DFT results

1. ErSCl in Pmmn, hole transport: HSE06 peak thermoelectric power factor per relaxation time at 300 K 14 ×10¹⁰ W/(m K² s), peak thermoelectric power factor per relaxation time at 600 K 31 ×10¹⁰ W/(m K² s), peak thermoelectric power factor per relaxation time at 900 K 48 ×10¹⁰ W/(m K² s)
2. cadmium hexacyanoosmate(II) (Cd₂Os(CN)₆) in P3̄1m, conduction electrons: r2SCAN+SOC peak relaxation-time-normalized power factor at 300 K with S at least 100 μV K⁻¹ in absolute value 3.4 ×10¹⁰ W/(m K² s)
3. Ba₆Te₅Se in C2/m, hole transport: r2SCAN+SOC peak thermoelectric power factor per relaxation time at 300 K 6.9 ×10¹⁰ W/(m K² s), peak thermoelectric power factor per relaxation time at 600 K 21 ×10¹⁰ W/(m K² s), peak thermoelectric power factor per relaxation time at 900 K 33 ×10¹⁰ W/(m K² s)
4. Nb₁₂WO₃₃ in C2, conduction electrons: HSE06+SOC peak thermoelectric power factor per relaxation time at 300 K 4.7 ×10¹⁰ W/(m K² s), peak thermoelectric power factor per relaxation time at 600 K 7.8 ×10¹⁰ W/(m K² s), peak thermoelectric power factor per relaxation time at 900 K 11 ×10¹⁰ W/(m K² s)